First-principles data

r²SCAN predicts that ZnRhMg3 (Pmmn) has a lightness in the CIE L*a*b* color space of 85, an a* coordinate in CIELAB color space of -4, a b* value of 9 and a chroma (C*_ab) of 10.

r²SCAN predicts that PtLu2Si (Amm2) has a lightness in the CIE L*a*b* color space of 78, an a* coordinate in CIELAB color space of 0.00, a b* value of 1 and a chroma (C*_ab) of 1.

r²SCAN predicts that TiRh6Ir (Fm-3m) has a lightness in the CIE L*a*b* color space of 89, an a* coordinate in CIELAB color space of 1, a b* value of 2 and a chroma (C*_ab) of 3.

r²SCAN gives Ca4RhN (C2/c) a lightness in the CIE L*a*b* color space of 66, an a* coordinate in CIELAB color space of 7, a b* value of 4 and a chroma (C*_ab) of 8.

r²SCAN gives Mn2VB4 (Immm) a lightness in the CIE L*a*b* color space of 78, an a* coordinate in CIELAB color space of -2, a b* value of 5 and a chroma (C*_ab) of 5.

r²SCAN+rVV10 predicts that Bi2AgGeTe4 (P2/m) has a lightness in the CIE L*a*b* color space of 89, an a* coordinate in CIELAB color space of -1, a b* value of -3 and a chroma (C*_ab) of 3.

r²SCAN gives CuZrY (P4/nmm) a lightness in the CIE L*a*b* color space of 77, an a* coordinate in CIELAB color space of 5, a b* value of 5 and a chroma (C*_ab) of 6.

r²SCAN gives La4ScAg (P4/mmm) a lightness in the CIE L*a*b* color space of 84, an a* coordinate in CIELAB color space of 0.00, a b* value of 2 and a chroma (C*_ab) of 2.

r²SCAN gives AlV6P (Pm-3) a lightness in the CIE L*a*b* color space of 81, an a* coordinate in CIELAB color space of 2, a b* value of 0.00 and a chroma (C*_ab) of 2.

r²SCAN+rVV10 predicts that CuBaSb (P63/mmc) has a lightness in the CIE L*a*b* color space of 74, an a* coordinate in CIELAB color space of -2, a b* value of 13 and a chroma (C*_ab) of 13.

r²SCAN predicts that Al12RhY4 (Im-3m) has a lightness in the CIE L*a*b* color space of 80, an a* coordinate in CIELAB color space of -1, a b* value of -1 and a chroma (C*_ab) of 1.

r²SCAN predicts that Ti3Ni4Al (P4/mmm) has a lightness in the CIE L*a*b* color space of 73, an a* coordinate in CIELAB color space of -3, a b* value of -4 and a chroma (C*_ab) of 5.

r²SCAN gives PtSr2 (P-62m) a lightness in the CIE L*a*b* color space of 77, an a* coordinate in CIELAB color space of 1, a b* value of 25 and a chroma (C*_ab) of 25.

r²SCAN gives Zr5ScN6 (C2/m) a lightness in the CIE L*a*b* color space of 96, an a* coordinate in CIELAB color space of -6, a b* value of 17 and a chroma (C*_ab) of 18.

r²SCAN gives GaNi9Co2 (P4/mmm) a lightness in the CIE L*a*b* color space of 85, an a* coordinate in CIELAB color space of 0.00, a b* value of 1 and a chroma (C*_ab) of 1.

r²SCAN gives Sc4Mg3Ru (P4/mmm) a lightness in the CIE L*a*b* color space of 77, an a* coordinate in CIELAB color space of 1, a b* value of 3 and a chroma (C*_ab) of 3.

r²SCAN+rVV10 predicts that Sn3La8Te4S (R-3m) has a lightness in the CIE L*a*b* color space of 66, an a* coordinate in CIELAB color space of -2, a b* value of 4 and a chroma (C*_ab) of 5.

r²SCAN predicts that CuGa4Al (I4/mcm) has a lightness in the CIE L*a*b* color space of 93, an a* coordinate in CIELAB color space of 0.00, a b* value of -1 and a chroma (C*_ab) of 1.

r²SCAN predicts that HfScB4 (P6/mmm) has a lightness in the CIE L*a*b* color space of 69, an a* coordinate in CIELAB color space of 0.00, a b* value of -8 and a chroma (C*_ab) of 8.

r²SCAN gives PdRhFeMg (F-43m) a lightness in the CIE L*a*b* color space of 78, an a* coordinate in CIELAB color space of 3, a b* value of -3 and a chroma (C*_ab) of 4.

r²SCAN predicts that AlRh5Ca2P2 (P4/mbm) has a lightness in the CIE L*a*b* color space of 77, an a* coordinate in CIELAB color space of -4, a b* value of 5 and a chroma (C*_ab) of 6.

r²SCAN gives β-diniobium nitride (P-31m) a lightness in the CIE L*a*b* color space of 79, an a* coordinate in CIELAB color space of 1, a b* value of 2 and a chroma (C*_ab) of 2.

r²SCAN predicts that Au2Pd5Te (I4/mmm) has a lightness in the CIE L*a*b* color space of 83, an a* coordinate in CIELAB color space of 0.00, a b* value of 5 and a chroma (C*_ab) of 5.

r²SCAN gives IrPdAl2 (Fm-3m) a lightness in the CIE L*a*b* color space of 76, an a* coordinate in CIELAB color space of 9, a b* value of 18 and a chroma (C*_ab) of 20.

r²SCAN predicts that Rh2YP (Cmcm) has a lightness in the CIE L*a*b* color space of 78, an a* coordinate in CIELAB color space of -1, a b* value of 2 and a chroma (C*_ab) of 3.

r²SCAN+rVV10 predicts that Ti2CBi (Pmmn) has a lightness in the CIE L*a*b* color space of 75, an a* coordinate in CIELAB color space of -2, a b* value of 0.00 and a chroma (C*_ab) of 2.

r²SCAN+rVV10 predicts that Hg2USe2 (C2/m) has a lightness in the CIE L*a*b* color space of 66, an a* coordinate in CIELAB color space of 1, a b* value of -3 and a chroma (C*_ab) of 3.

r²SCAN predicts that AuCu2La (Cmcm) has a lightness in the CIE L*a*b* color space of 78, an a* coordinate in CIELAB color space of 5, a b* value of 4 and a chroma (C*_ab) of 6.

r²SCAN predicts that SnZnNi4 (C2/m) has a lightness in the CIE L*a*b* color space of 76, an a* coordinate in CIELAB color space of 5, a b* value of 7 and a chroma (C*_ab) of 8.

r²SCAN gives AlAuZr2 (P4/mmm) a lightness in the CIE L*a*b* color space of 78, an a* coordinate in CIELAB color space of 1, a b* value of 6 and a chroma (C*_ab) of 6.

r²SCAN gives Cu4Mg5 (C2/m) a lightness in the CIE L*a*b* color space of 88, an a* coordinate in CIELAB color space of -2, a b* value of -3 and a chroma (C*_ab) of 4.

r²SCAN gives OsNdSi3 (I4mm) a lightness in the CIE L*a*b* color space of 78, an a* coordinate in CIELAB color space of -1, a b* value of -1 and a chroma (C*_ab) of 2.